Computed values

According to r²SCAN, CoRh$_{14}$Pt (space group Amm2) has an energy above the hull (EAH) of 37 meV atom⁻¹, a cohesive energy of the solid of 5.39 eV per atom, a DOS at E$_{F}$ of 1.32 per eV per atom, a bare Sommerfeld coefficient of 49.8 mJ/(mol K²), a D$_{calc}$ of 12.82 g/cc and an energy of formation including the spin-orbit interaction of 0.019 eV per atom.

At the r2SCAN+rVV10 level, Ba2NiPdSb2 (space group P-6m2) shows an energy above the hull (EAH) of 81 meV atom⁻¹, a cohesive energy of the solid of 4.08 eV per atom, a DOS at E$_{F}$ of 0.62 per eV per atom, a bare Sommerfeld coefficient of 8.76 mJ/(mol K²), a D$_{calc}$ of 6.56 g/cc and an energy of formation including the spin-orbit interaction of -0.850 eV per atom.